Calculated properties

r2SCAN meta-GGA run on BaCoRuP2 (I-4m2) finished: average Ba Bader charge = 1.32 e, average Co Bader charge = 0.16 e, average Ru Bader charge = -0.12 e, average P Bader charge = -0.68 e
HSE06 + SOC run on TiGe2O6 (C2/c), hole transport finished: Seebeck coefficient at 300 K and a carrier concentration of 1e+18 cm⁻³ = 706 μV/K, Seebeck coefficient at 300 K and a carrier concentration of 1e+19 cm⁻³ = 508 μV/K, Seebeck coefficient at 300 K and a carrier concentration of 1e+20 cm⁻³ = 312 μV/K, Seebeck coefficient at 300 K and a carrier concentration of 1e+21 cm⁻³ = 132 μV/K
r2SCAN meta-GGA run on Li4HCl2Br (P2/m) finished: CBM effective mass = 0.46 m_e
r2SCAN meta-GGA run on LiAsO3 (C2/c), at 300 K finished: third-order force as a percentage of the second-order force for classical thermal displacements = 16, % of heat-carrying phonon scattering from 4ph processes = 22, percentage of lattice thermal conductivity from wave-like tunnelling = 28
r2SCAN meta-GGA run on FeCo4Ni3(11-20) surface (R3m), 3.7-Å-thick slab finished: net spin moment = 1.66 μ_B/atom
r2SCAN meta-GGA run on Ra2OsO5(OH) (Cm) finished: me* (DOS) = 2.1 m_e, electron effective density of states (Nc) at 300 K = 7.9e+19 per cm³, splitting between the lowest CB and the next like-spin CB = 0.33 eV, hole effective mass mp* = 10 m_e, density-of-states mass md* for holes = 10 m_e, hole effective density of states (Nv) at 300 K = 7.9e+20 per cm³
r2SCAN meta-GGA run on KHf2(AsO4)3 (R-3c) finished: bulk modulus B0 = 106 GPa
r2SCAN with HSE06 band edges run on α-strontium cyanamide (Pnma), nitrogen-site silicon, 4c position, (x, y, z) = (0.42, 0.25, 0.32), growth chemical potentials minimizing the defect's E_form (remark: further charges may be stable) finished: formation energy at the VBM for charge state +1 = 2.70 eV, formation energy at the VBM for charge state 0 = 4.33 eV, formation energy at the VBM for charge state -1 = 6.81 eV
r2SCAN+U+rVV10 run on LiMnIn2Cl5 (Cmc21) finished: minimum lithium–chlorine bond distance d_min = 2.31 Å, minimum manganese–chlorine bond distance d_min = 2.52 Å, minimum indium–chlorine bond distance d_min = 2.98 Å
r2SCAN meta-GGA run on Sc6As3SeS2 (C2/m) finished: formation enthalpy = -1.83 eV/atom
r2SCAN meta-GGA run on Y2Pt4AuGe3 (P-4m2) finished: density of states at the Fermi level with spin-orbit coupling = 0.51 per eV per atom
HSE06+D3 run on Bi2OSe2 (P4/nmm) finished: net spin moment = 0.00 μ_B/atom
r2SCAN meta-GGA run on Cr2FeGe (Ama2) finished: EFG tensor eigenvalue Vzz for Fe = -8.10 ×10²¹ V/m², electric field gradient asymmetry η at the iron nucleus = 0.08, EFG tensor eigenvalue Vzz for Ge = -2.96 ×10²¹ V/m², electric field gradient asymmetry η at the germanium nucleus = 0.23, Ge quadrupolar coupling constant CQ (absolute value) = 14.0 MHz, highest Ge NQR frequency = 2.33 MHz
r2SCAN+rVV10 run on BaSrMgSbAs (Cmc21) finished: 4s orbital population per As atom (occupied states) = 1.8, barycentre of the filled part of the As 4s band referenced to the valence band edge Ev = -9.26 eV, 4p orbital population per As atom (occupied states) = 5.0, barycentre of the filled part of the As 4p band referenced to the valence band edge Ev = -1.22 eV
r2SCAN+rVV10 run on Rb3Mg2Br7 (Cmmm) finished: me* (DOS) = 0.41 m_e, electron effective density of states (Nc) at 300 K = 6.7e+18 per cm³, CB1–CB2 separation = 0.68 eV, hole effective mass mp* = 2.2 m_e, density-of-states mass md* for holes = 6.6 m_e, hole effective density of states (Nv) at 300 K = 4.2e+20 per cm³
r2SCAN meta-GGA run on CaMgPt2Ge2 (P-3m1) (remark: metallic, and in good metals electrons carry most of the heat) finished: K/G = 2.45, longitudinal sound velocity vL = 4.06 km s⁻¹, transverse speed of sound = 2.09 km s⁻¹, mean sound speed = 2.34 km s⁻¹, Debye temperature θD = 261 K, lower limit of lattice thermal conductivity = 0.65 W m⁻¹ K⁻¹